Within r2SCAN, Ti$_3$TaRu$_4$ [Pmmm] is found to have an energy above the hull (EAH) of 8 meV atom⁻¹, an energy of cohesion of 6.63 eV per atom, a Fermi-level density of states of 0.29 per eV per atom, a bare electronic specific heat coefficient γ of 5.44 mJ/(mol K²), a ρ of 10.26 g cm⁻³ and a formation enthalpy with spin-orbit coupling of -0.737 eV per atom.

Within r2SCAN, Nb$_3$W [Fm$\bar{3}$m] is found to have an energy above the hull (EAH) of 9 meV atom⁻¹, an energy of cohesion of 6.84 eV per atom, a Fermi-level density of states of 1.06 per eV per atom, a bare electronic specific heat coefficient γ of 9.96 mJ/(mol K²), a ρ of 11.07 g cm⁻³ and a formation enthalpy with spin-orbit coupling of -0.013 eV per atom.

Within r2SCAN, VNi$_2$Pt$_8$ [C2/m] is found to have an energy above the hull (EAH) of 32 meV atom⁻¹, an energy of cohesion of 5.64 eV per atom, a Fermi-level density of states of 0.99 per eV per atom, a bare electronic specific heat coefficient γ of 25.7 mJ/(mol K²), a ρ of 18.14 g cm⁻³ and a formation enthalpy with spin-orbit coupling of -0.228 eV per atom.

Within PBEsol+DMFT, Sc$_3$Zr$_2$Co$_2$ [C2/m] is found to have an electronic specific-heat coefficient γ of 19.999 mJ/(mol K²).